Computed values

a-Ge–Si–Te (26 at.% Ge, 34 at.% Si and 40 at.% Te) by r2SCAN with HSE06's shift (remark: a learned potential made the glass; this method failed a lab check: Tauc gap, between like materials) → calculated optical band gap (Tauc) 0.684 eV
a-Si-B-O-N (cation ratio Si:B = 93:7, N/(N+O) = 0.33) by r2SCAN with HSE06's shift (remark: a learned potential made the glass) → calculated optical band gap (Tauc) 4.944 eV, n (λ = 633 nm) 1.646